Simulation summary

1. PrNiBi₂ in P4/nmm: DFT-r2SCAN (remark: 4f moments left out) total spin moment per formula unit 0.00 μB
2. Cu2MgIn2S5 in Cm: DFT-HSE06 total spin moment per formula unit 0.00 μB
3. InAlSn in P6₃/mmc: DFT-r2SCAN total spin moment per formula unit 0.00 μB
4. Ti₄Ir₂Co₄NiPtAl₄ in I4̄2m: DFT-r2SCAN (remark: another spin order may be lower) total spin moment per formula unit 6.00 μB
5. La₃Ga₂Se₇ in P2₁: r2SCAN+rVV10 total spin moment per formula unit 0.00 μB
6. Fe₅Co₄Mn in P4/mmm: DFT (LDA) (remark: another spin order may be lower) total spin moment per formula unit 19.7 μB
7. CsIrF₆ in R3̄m: DFT-r2SCAN (remark: another spin order may be lower) total spin moment per formula unit 2.0 μB
8. GeH₂TeO₆ in P1: r2SCAN+rVV10 total spin moment per formula unit 0.00 μB
9. EuGa2Al2O7 in C2/c: PBE+U (remark: another spin order may be lower) total spin moment per formula unit 7.00 μB
10. Ca₄₈Ge₇SiO₆₄ in Fm3̄m: DFT-r2SCAN total spin moment per formula unit 0.00 μB
11. MnGe₂SeTe₂ in I4/mmm: DFT-r2SCAN (remark: not the ground state) total spin moment per formula unit 4.99 μB
12. Sc₄SbS₃ in C2/m: r2SCAN+rVV10 total spin moment per formula unit 0.00 μB